tetragonal NiTiTeO6 [P4_2nm], temperature: 300
functional: r2SCAN+U
remark: without scattering by spins
phonon thermal conductivity κ_ph in the direction where it is highest, from the Boltzmann equation with r2SCAN+U at 300 K: 16.05 W m-1 K-1
average lattice thermal conductivity of the isotopically pure crystal at 300 K (BTE, r2SCAN+U): 16.19 W m-1 K-1
κ_ph,a (300 K, r2SCAN+U BTE): 16.05 W m-1 K-1
b-axis lattice thermal conductivity κ_l at T = 300 K from Boltzmann transport theory at the r²SCAN+U level: 16.05 W m-1 K-1
κ_L along c at 300 K (r2SCAN+U, phonon BTE): 15.57 W m-1 K-1

orthorhombic vanadium(II) fluoride [Pnma], temperature: 300
functional: r2SCAN+U
remark: without scattering by spins
phonon thermal conductivity κ_ph in the direction where it is highest, from the Boltzmann equation with r2SCAN+U at 300 K: 25.85 W m-1 K-1
average lattice thermal conductivity of the isotopically pure crystal at 300 K (BTE, r2SCAN+U): 13.50 W m-1 K-1
κ_ph,a (300 K, r2SCAN+U BTE): 6.97 W m-1 K-1
b-axis lattice thermal conductivity κ_l at T = 300 K from Boltzmann transport theory at the r²SCAN+U level: 7.69 W m-1 K-1
κ_L along c at 300 K (r2SCAN+U, phonon BTE): 25.85 W m-1 K-1

rhombohedral nickel metasilicate [R-3], temperature: 300
functional: r2SCAN+U
remark: without scattering by spins
phonon thermal conductivity κ_ph in the direction where it is highest, from the Boltzmann equation with r2SCAN+U at 300 K: 24.27 W m-1 K-1
average lattice thermal conductivity of the isotopically pure crystal at 300 K (BTE, r2SCAN+U): 23.82 W m-1 K-1
κ_ph,a (300 K, r2SCAN+U BTE): 24.27 W m-1 K-1
b-axis lattice thermal conductivity κ_l at T = 300 K from Boltzmann transport theory at the r²SCAN+U level: 24.27 W m-1 K-1
κ_L along c at 300 K (r2SCAN+U, phonon BTE): 21.37 W m-1 K-1